Th2O(PO4)2 (space group C2/m) | r2SCAN meta-GGA | total spin moment: 0.00 μB per formula unit
Fe8PtNi3 (space group #164) | DFT (PBEsol) (remark: another spin order may be lower) | magnetic moment: 22.92 μB per formula unit
U2Pt2In (space group #127) | HSE06 hybrid DFT (remark: not the ground state) | total magnetic moment: 4.59 μB/formula unit
Ca2SiB2O7 (space group #113) | r2SCAN meta-GGA | magnetic moment: 0.00 μB/formula unit
AgCu2Sc3S6 (space group #157) | r2SCAN meta-GGA | net magnetic moment: 0.00 μB per formula unit
CoIr3 (space group #139) | r2SCAN meta-GGA | magnetic moment: 2.6 μB per formula unit
Eu2AlSi6 (space group #12) | PBE+U | total magnetic moment: 0.00 μB/formula unit
Ti4BeGe5Sb2 (space group #38) | r2SCAN meta-GGA | magnetic moment: 0.00 μB/formula unit
TiRuSi (space group #46) | r2SCAN meta-GGA | magnetic moment per formula unit: 0.00 μB
La4YON4 (space group #166) | r2SCAN+rVV10 | total spin moment: 0.00 μB per formula unit
ScMgFe2Ir4 (space group #123) | r2SCAN meta-GGA | total magnetic moment: 9.0 μB/formula unit
NaBaSiP2 (space group #69) | r2SCAN meta-GGA | total magnetic moment: 0.00 μB/formula unit
Magnéli phase V4O7 | r2SCANh | net magnetic moment: 6.00 μB per formula unit
KAsF6 (space group #166) | r2SCAN meta-GGA | total magnetic moment: 0.00 μB/formula unit
In3Al2N5 (space group #143) | r2SCAN meta-GGA | net moment per formula unit: 0.00 μB
SrZn (space group Cmcm) | r2SCAN meta-GGA | magnetic moment: 0.15 μB per formula unit